Calculated properties

crystal & space group & method & result \\
\hline
Ba2ZrHfO6 & Fm-3m, cubic & DFT (r2SCAN) & cell volume V 586.3 Å³; number of formula units Z 4 \\
YHBrI & P-3m1, trigonal & SevenNet-0+D3(BJ) (machine-learned potential) & volume of the conventional unit cell (Z = 2) 189.3 Å³ \\
Cs2BiF6 & Fm-3m, cubic & DFT (PBEsol) & unit cell volume (36 atoms) 806.2 Å³ \\
aluminium nitride & - & PBE+D3(BJ) & unit cell volume (Z = 2) 41.55 Å³ \\
PtPdFe3 & I4mm & EAM (force field) & unit cell volume (10 atoms) 124.1 Å³ \\
PdNiSi & F-43m, cubic & DFT (PBE) & unit cell volume (12 atoms) 175.5 Å³; volume per atom 14.62 Å³ \\
Hf4Ni2AsP & Pm & DFT (r2SCAN) & cell volume V 132.5 Å³; number of atoms in the cell 8 \\
MnSeO3 & P21/c & r2SCAN+U & volume of the conventional unit cell (40 atoms) 579.2 Å³ \\
zinc-blende BeSe & F-43m & DFT (r2SCAN) & unit cell volume (Z = 4) 137.9 Å³; volume per atom 17.24 Å³ \\
HfZr4O10 & I4/mmm, tetragonal & MACE-MPA-0 (machine-learned potential) & conventional cell volume 339.8 Å³; number of formula units Z 2 \\
Si12O23 & P1, triclinic & DFT (r2SCAN) & conventional cell volume 511.3 Å³; number of atoms in the cell 35 \\
MnTiSb2O8 & Cmmm, orthorhombic & r2SCAN+U & volume of the unit cell 275.0 Å³; number of atoms in the cell 24 \\
MoAu & Pmmn & DFT (PBEsol) & volume of the conventional unit cell (Z = 2) 64.71 Å³ \\
YSc3Zr2 & Cmcm, orthorhombic & DFT (r2SCAN) & volume of the unit cell 614.6 Å³; number of atoms in the cell 24 \\
Eu4CdSTe4 & R3m, rhombohedral & DFT (r2SCAN) & unit cell volume (hexagonal axes, 30 atoms) 954.5 Å³ \\
Ti4Nb4Ir & I4/mmm & DFT (r2SCAN) & unit cell volume (Z = 2) 303.3 Å³ \\
AgRh3 & Pm-3m, cubic & DFT (PBE) & conventional cell volume 59.98 Å³; number of formula units Z 1 \\
Li8Ag & I4/mmm, tetragonal & DFT (r2SCAN) & volume of the conventional unit cell (18 atoms) 328.3 Å³; volume per atom 18.24 Å³ \\
Mg2AsI & R3m, rhombohedral & DFT (PBEsol) & cell volume (hexagonal axes, Z = 3) 374.6 Å³ \\
scandium orthoaluminate & Cm, monoclinic & SevenNet-l3i5 (machine-learned potential) & unit-cell volume (Z = 4) 220.9 Å³ \\
Rh4AlGaSi4 & C2/m & DFT (PBEsol) & unit cell volume 288.2 Å³; number of formula units Z 2 \\
CdSc2InN & P4/mmm, tetragonal & DFT-LDA & volume of the conventional unit cell 86.15 Å³; number of formula units Z 1 \\
SrSeV2O8 & C2/m & SCAN+rVV10 & volume of the conventional unit cell 341.9 Å³; number of formula units Z 2 \\
PdTlPb & Cmce, orthorhombic & DFT (r2SCAN) & cell volume 576.7 Å³; number of atoms in the cell 24; volume per atom 24.03 Å³ \\